DFT results

rhombohedral Pr2Sr2O5 [R-3m, rhombohedral] was studied in r2SCAN meta-GGA (remark: 4f moments left out), where its total spin moment per formula unit equals 0.00 μB.

orthorhombic FeB (iron monoboride) [Cmcm, orthorhombic] was studied in DFT-LDA, where its total spin moment per formula unit equals 1.36 μB.

Within r2SCAN meta-GGA, Li3TaO4 [Pmn21] is found to have a total spin moment per formula unit of 0.00 μB.

Within r2SCAN meta-GGA, trigonal Sn2RuZr6 [P-3m1, trigonal] is found to have a total spin moment per formula unit of 0.00 μB.

Within r2SCAN meta-GGA, orthorhombic NpAgSr2S5 [Cmc21, orthorhombic] is found to have a total spin moment per formula unit of 0.00 μB.

Cs2NaInSb2 [Ibam] was studied in DFT (PBE), where its total spin moment per formula unit equals 0.00 μB.

Within r²SCAN+U, cubic Mn3B7O13Br is found to have a total spin moment per formula unit of 0.00 μB.

monoclinic IrYO5 [C2/c, monoclinic] was studied in r2SCAN meta-GGA, where its total spin moment per formula unit equals 0.00 μB.